DFT results

Crystal; Space group; Theory; Result
yttrium platinum tin oxide Y2PtSnO6; R-3; GGA-PBEsol; cell volume (hexagonal axes, Z = 3) 409.2 Å³
AgCuIn4 intermetallic; I422; GGA-PBEsol; cell volume (Z = 2) 245.4 Å³
strontium chromium iron oxide Sr3CrFeO6; R-3c; PBE+U; cell volume (hexagonal axes, 66 atoms) 903.5 Å³
TaNbB4; Immm; r2SCAN meta-GGA; "cell volume (12 atoms) 110.0 Å³; volume per atom 9.170 Å³"
SnSi3Ge4; P3m1; optB88-vdW; "cell volume 192.5 Å³; number of formula units Z 1"
Tm2Fe12P7; P-6; r2SCAN meta-GGA; "cell volume 259.6 Å³; number of formula units Z 1"
zinc tin vanadium oxide ZnSnV2O8; C2/m; r2SCAN meta-GGA; "cell volume (Z = 2) 302.6 Å³; volume per atom 12.61 Å³"
sulvanite-type Cu3VTe4; P-43m; r2SCAN meta-GGA; "cell volume (8 atoms) 205.9 Å³; volume per atom 25.74 Å³"
CaBiF7; P21212; r2SCAN meta-GGA; cell volume (Z = 2) 269.5 Å³
NbPtPd4; P2/m; r2SCAN+rVV10; "cell volume 90.61 Å³; number of formula units Z 1"
strontium titanium osmium oxide Sr2TiOsO6; Fm-3m; PET-OMat-S (machine-learned potential); "cell volume (Z = 4) 498.7 Å³; volume per atom 12.47 Å³"
cobalt tin sulfide Co3Sn2S2; R-3m; r2SCAN0; cell volume (hexagonal axes, Z = 3) 347.3 Å³
rock-salt BaO; Fm-3m; DFT-LDA; "cell volume 162.1 Å³; number of atoms in the cell 8; volume per atom 20.26 Å³"
SrCaO2; P4/mmm; rigid-ion Morse (force field); "cell volume 61.35 Å³; number of formula units Z 1"
strontium lanthanum iron oxide Sr2LaFe3O9; P-3m1; r2SCAN meta-GGA; cell volume (Z = 1) 172.7 Å³
CdZn2Te3; P3m1; GGA-PBEsol; cell volume (Z = 1) 183.7 Å³